DFT results

r2SCAN predicts that PtHf2P2 [P6_3/mmc] has a calculated band gap of 0.00 eV.

r2SCAN gives Rh2LaB2C [I4/mmm] a field gradient Vzz (B) of -1.52 ×10²¹ V/m², a field gradient's asymmetry (B) of 0.00, a quadrupole coupling size (B) of 1.49 MHz, a highest NQR line (B) of 0.746 MHz, a field gradient Vzz (C) of -2.40 ×10²¹ V/m² and a field gradient's asymmetry (C) of 0.00.

PBEsol predicts that substitutional Mg on the Zn site (MgZn) in ZnCo2ScGe2 [P-3m1] (1-in-6 replacement) has a density of states within about 0.4 eV of the Fermi level of 0.655 states/eV per atom.

r²SCAN+rVV10 shifted to the HSE06 gap predicts that C8H10Br3Cu2NO2 [P-1] has a calculated onset above band gap of 0.02 eV, an onset of direct absorption at 10 per μm of 4.12 eV, a direct absorption at 589 nm of 3.9 per μm and an efficiency of an ideal solar cell 0.5 μm thick by direct absorption of 28.0 %.

r2SCAN gives ordered Rb1.5Na0.5IrO4 [C2/m] a formation energy of -1.16 eV/atom.

r2SCAN predicts that V4ThO12 [I4_1/acd] has an energy above hull of 0.0 meV/atom, a cohesive energy of 6.28 eV/atom, a density of 3.87 g/cm³ and a formation energy with spin-orbit coupling of -2.831 eV/atom.

r2SCAN predicts that substitutional In on the Zn site (InZn) in Al2Zn3Se6 [R3] (doped with 8.33% indium) (remark: doubtful: the moment doesn't fit the electron count, so bands are partly filled on this k-mesh) has a net spin moment of the cell of 0.750 μB and a largest spin moment on one atom of 0.181 μB.

r²SCAN+rVV10 gives RbAg2SbS4 [P3221] a shear modulus of 14.2 GPa, a Young's modulus of 37.8 GPa, a Poisson ratio of 0.33, a density of 4.36 g/cm³, a hydrostatic bulk modulus of 37.5 GPa and a universal anisotropy index of 0.03.